DFT results

TM run on ScHf₄Ti (Amm2) finished: conventional cell volume (Z = 2) = 255.4 Å³, volume per atom = 21.28 Å³
DFT (PBEsol) run on CdHgSn₂S₄ (I-42m) finished: conventional cell volume = 461.2 Å³, number of formula units Z = 2
AM05 run on Zr₂CoAuIn (Cmmm) finished: conventional cell volume (20 atoms) = 365.5 Å³, volume per atom = 18.27 Å³
rSCAN run on alpha-Ta finished: conventional cell volume = 36.11 Å³, number of atoms in the cell = 2
PET-OMAD-S (machine-learned potential) run on Hf₂N₂S (P6₃/mmc) finished: conventional cell volume (Z = 2) = 138.9 Å³
r2SCAN+D3 run on CuI (P4/nmm) finished: conventional cell volume = 104.3 Å³, number of atoms in the cell = 4, volume per atom = 26.08 Å³
PET-OMAD-S+D3(BJ) (machine-learned potential) run on CuBiTe3 (Cmc21) finished: conventional cell volume (20 atoms) = 601.1 Å³
r2SCAN+rVV10 run on Ba₂Sr₂BeO₅ (Pmc2₁) finished: conventional cell volume = 674.0 Å³, number of atoms in the cell = 40
SevenNet-0 (machine-learned potential) run on Ti₃Pt₂Ni (P2₁/m) finished: conventional cell volume (Z = 2) = 184.2 Å³
DFT (r2SCAN) run on Ca2PdWO6 (P21/c) finished: conventional cell volume (20 atoms) = 244.0 Å³
SevenNet-l3i5 (machine-learned potential) run on HgGeH6 (Fm-3m) finished: conventional cell volume = 370.6 Å³, number of formula units Z = 4
optB88-vdW run on KMnF3 (P4/mmm) finished: conventional cell volume = 73.79 Å³, number of atoms in the cell = 5
DFT (r2SCAN) run on MnFePd₃ (C2/m) finished: conventional cell volume (Z = 4) = 288.4 Å³
DFT (PBEsol) run on T2-V₅B₂Si finished: conventional cell volume = 349.1 Å³, number of atoms in the cell = 32
DFT (r2SCAN) run on Ta11ReSi24 (C2) finished: conventional cell volume (72 atoms) = 1027 Å³, volume per atom = 14.26 Å³
DFT (PBEsol) run on Ba2ZrTiO6 (Fm-3m) finished: conventional cell volume = 542.1 Å³, number of atoms in the cell = 40, volume per atom = 13.55 Å³